First-principles data

Task: estimate the HSE06 hybrid DFT result for a complex of the N interstitial and S incorporated on the O sublattice in monoclinic HfO2 in No. 14 (remark: S_O–N_i(+1) can rearrange into a lower defect; S_O–N_i can rearrange into a lower defect; a level of S_O–N_i may be missing).
Answer: net spin moment (charge +1) 0 μB

Task: estimate the HSE06 hybrid DFT result for C on Ga's site next to Zn on Ga's site in wurtzite GaN in P63mc.
Answer: net spin moment (charge +1) 1 μB and net spin moment (charge 0) 0 μB